1. ω-Zr (P6/mmm), at 300 K: r²SCAN cubic anharmonicity of the forces at classical thermal amplitudes as a percentage of the harmonic term 13, percent of heat-carrying phonon scattering due to four-phonon processes 8, percentage of κ_lat carried by phonon coherences 1
2. C₁₂H₁₂N₂O₄ (P-1, No. 2): r²SCAN+rVV10 elastic stiffness constant C24 5.6 GPa, elastic stiffness constant C25 1.7 GPa, elastic stiffness constant C26 5.4 GPa, elastic stiffness constant C34 17.6 GPa, elastic stiffness constant C35 23.7 GPa, elastic stiffness constant C36 8.2 GPa
3. CdGaHg (I4mm, No. 107): r²SCAN+rVV10 a-axis plasma energy ħω_p 8.35 eV, plasma frequency ωp along b 8.35 eV, unscreened plasma frequency along c 7.09 eV, largest principal value of the plasma frequency tensor 8.35 eV
4. Au₂S₂Sr (I4₁/amd, No. 141), Au self-interstitial, in the growth that favours it most: r²SCAN+rVV10 with HSE06 band edges defect formation energy ΔHD,q (q = +3, EF = EV) 0.95 eV, defect formation energy ΔHD,q (q = +2, EF = EV) 0.32 eV, defect formation energy ΔHD,q (q = +1, EF = EV) -0.01 eV, defect formation energy ΔHD,q (q = 0, EF = EV) 1.66 eV, defect formation energy ΔHD,q (q = -1, EF = EV) 3.63 eV, defect formation energy ΔHD,q (q = -2, EF = EV) 5.90 eV
5. monoclinic O₂Zr, Cl-Hf pair (Cl_O–Hf_Zr): r²SCAN (remark: Cl_O–Hf_Zr(+3) has rearranged away from the named sites; the host may rearrange around Cl_O–Hf_Zr(+3); the host may rearrange around Cl_O(+3)) association energy ((Cl_O–Hf_Zr)³⁺ formed from Cl_O³⁺ + Hf_Zr⁰, positive means attraction) 0.01 eV
6. MgSSeZn (R3m, No. 160), H interstitial defect: HSE06 (−/+) level relative to the valence band maximum 1.74 eV, (−/+) level's depth below the conduction band minimum 1.28 eV
7. Mg₂MnPt₉ (P4/mmm, No. 123): r²SCAN elastic stiffness constant C11 295 GPa, elastic stiffness constant C12 171 GPa, elastic stiffness constant C13 171 GPa, elastic stiffness constant C33 293 GPa, elastic stiffness constant C44 110 GPa, elastic stiffness constant C66 111 GPa
8. AgSe₂Y (C2/m, No. 12), +3% biaxial strain in the (100) plane: HSE06 calculated Eg^dir 2.774 eV
9. C₁₄H₁₈N₄O₂S₂Si (C2, No. 5): r²SCAN+rVV10 elastic stiffness constant C11 21.5 GPa, elastic stiffness constant C12 8.1 GPa, elastic stiffness constant C13 12.7 GPa, elastic stiffness constant C22 24.9 GPa, elastic stiffness constant C23 2.5 GPa, elastic stiffness constant C33 14.5 GPa
10. Br₈Ge₂MnTl (P-1, No. 2): HSE06 calculated minimum direct band gap 0.91 eV, calculated SOC-corrected band gap 0.80 eV
11. (Y₀.₃₅Sc₀.₆₅)₂Si₂O₇ (C2/m, No. 12), random alloy: HSE06 (remark: The cell didn't keep the structure that is given, since the atoms of one kind of site moved 0.12 Å together, so its values are those of a distorted form) calculated SOC-corrected band gap 6.41 eV, calculated minimum direct band gap 6.64 eV
12. La₂PdPt₄Sb₃ (P-4m2, No. 115): r²SCAN ρλ product along the least favorable axis 67.5 ×10⁻¹⁶ Ω m²
13. RbIrTeO6 (P312): r²SCAN in-plane (ab) hole effective mass 1.4 m_e
14. C₂CuEuO₆ (C2/c, No. 15): r²SCAN total magnetic moment per atom 0.60 μ_B/atom
15. BaHfS₃ (R-3c, No. 167): MACE-MPA-0 (machine-learned potential) lowest zone-center optical phonon frequency (negative if imaginary) 18.40 cm-1
16. MgN₂Sn (R-3m, No. 166): r²SCAN volume per atom 11.2 Å³/atom
17. amorphous Hf82Al18 oxynitride with 14% N: r²SCAN+rVV10 (remark: a learned potential made the glass; this method failed its lab check; its conductivities tend to be low) κAF(100 K) 0.381 W m⁻¹ K⁻¹, κAF(150 K) 0.532 W m⁻¹ K⁻¹, κAF(200 K) 0.651 W m⁻¹ K⁻¹, κAF(250 K) 0.741 W m⁻¹ K⁻¹, κAF(400 K) 0.892 W m⁻¹ K⁻¹, κAF(500 K) 0.940 W m⁻¹ K⁻¹
18. Al₂Fe₅Zn (I4/mmm, No. 139): r²SCAN Bader volume averaged over Fe sites 14.2 Å^3, Bader volume averaged over Zn sites 12.3 Å^3, Bader volume averaged over Al sites 8.1 Å^3
19. scheelite O₄SrW (I4₁/a, No. 88), Sr-site Nd: r²SCAN with HSE06 band edges (remark: further charges may be stable) ZPL energy for hole capture by the 0 charge state 4.65 eV, reorganisation energy λ for hole capture by a centre of charge 0 1.03 eV, mean phonon energy ħω for hole capture at q = 0 79 meV, lower bound to the Huang-Rhys S factor for hole capture at a centre in charge state 0 13.1, classical activation energy for non-radiative capture of a hole by the defect with charge 0 3.16 eV, PL band maximum ħω_max for radiative capture of a VBM hole in charge state 0 3.62 eV
20. Rb2(HTe)(SeH) (Pm): r²SCAN+rVV10 volume per atom 31.0 Å³/atom
21. La2Pd3Al9 (C2/c): r²SCAN average Bader charge of La 1.15 e, average Bader charge of Pd -2.96 e, average Bader charge of Al 0.73 e
22. CoSc₄ (I4₁/amd, No. 141): r²SCAN average Bader charge of Sc 0.85 e, average Bader charge of Co -3.10 e
23. Li₂O₆PbRh₂ (C2/m, No. 12): r²SCAN mh* (2° from a) 1.5 m_e, mh* (∥ b) 2.9 m_e, effective hole mass along a direction tilted 2° from the normal to the a–b plane 9.5 m_e
24. Cs2LiPuF6 (Fm-3m): r²SCAN formation energy from the elements -3.43 eV/atom